Computed values

1. CaCuMgSi2 (space group I-4m2): TPSS unit cell volume (10 atoms) 185.0 Å³
2. Li$_{3}$Al$_{3}$SbAsTe$_{2}$Br$_{2}$ (space group Pmm2, no. 25): r²SCAN+rVV10 unit cell volume (Z = 1) 319.2 Å³
3. YPd (space group Cmcm, no. 63): DFT (PBEsol) unit cell volume (Z = 4) 172.9 Å³, volume per atom 21.61 Å³
4. Y3SbTe6 (space group C2/m): r²SCAN+rVV10 unit cell volume (20 atoms) 695.4 Å³, volume per atom 34.77 Å³
5. Ti3B4C (space group R-3m): DFT (r2SCAN) unit cell volume (hexagonal axes) 214.3 Å³, number of atoms in the cell 24
6. LiBaPrTe$_{3}$ (space group Cmcm, no. 63): DFT (PBE) unit cell volume (Z = 4) 829.7 Å³
7. hexagonal-diamond germanium: DFT (r2SCAN) unit cell volume (4 atoms) 91.29 Å³, volume per atom 22.82 Å³
8. SnGeO4 (space group P-421m): DFT (r2SCAN) unit cell volume 128.4 Å³, number of atoms in the cell 12
9. VMoPt$_{12}$Pd$_{2}$ (space group I4/mmm, no. 139): MACE-MPA-0 (machine-learned potential) unit cell volume (32 atoms) 494.4 Å³
10. Al$_{2}$Ga$_{4}$Se$_{3}$S$_{3}$ (space group Cm, no. 8): DFT (LDA) unit cell volume (24 atoms) 537.2 Å³, volume per atom 22.38 Å³
11. Al$_{4}$P$_{2}$AsSb (space group Pmm2, no. 25): DFT (PBE) unit cell volume 189.5 Å³, number of atoms in the cell 8
12. BaSc$_{2}$O$_{2}$ (space group I4/mmm, no. 139): r²SCAN+rVV10 unit cell volume 241.9 Å³, number of formula units Z 2
13. Ba$_{8}$Sb$_{4}$OH$_{2}$ (space group I4/mmm, no. 139): MACE-MPA-0 (machine-learned potential) unit cell volume (Z = 2) 1052 Å³
14. Sn$_{2}$ZrS$_{6}$ (space group P$\bar{3}$m1, no. 164): r²SCAN+D3(BJ) (remark: doubtful) unit cell volume 205.6 Å³, number of atoms in the cell 9, volume per atom 22.84 Å³
15. Ba2LaO6Ru (space group R-3): DFT (r2SCAN) unit cell volume (hexagonal axes) 470.4 Å³, number of formula units Z 3
16. Cd$_{3}$HgTe$_{4}$ (space group Cm, no. 8): rev-vdW-DF2 unit cell volume 568.1 Å³, number of formula units Z 2
17. Nb$_{8}$V (space group I4/mmm, no. 139): DFT (r2SCAN) unit cell volume 317.3 Å³, number of atoms in the cell 18
18. boron monosulfide (space group P6$_{3}$/mmc, no. 194): rev-vdW-DF2 unit cell volume (4 atoms) 43.62 Å³, volume per atom 10.90 Å³
19. β-indium(II) selenide: DFT (LDA) unit cell volume 224.8 Å³, number of atoms in the cell 8
20. Sc2Au3Ag (space group P4mm): DFT (PBEsol) unit cell volume (Z = 1) 107.2 Å³
21. Nb2Ru (space group I4/mmm): DFT (r2SCAN) unit cell volume 99.24 Å³, number of formula units Z 2
22. ZnPdAl2 (space group Fm-3m): revPBE unit cell volume 245.2 Å³, number of atoms in the cell 16, volume per atom 15.33 Å³
23. beryllium diphosphide (space group C2/c, no. 15): DFT (r2SCAN) unit cell volume 758.9 Å³, number of formula units Z 16
24. UPd2Al3 (space group P6/mmm): hybrid DFT (HSE06) (remark: not the ground state) unit cell volume (Z = 1) 106.8 Å³, volume per atom 17.81 Å³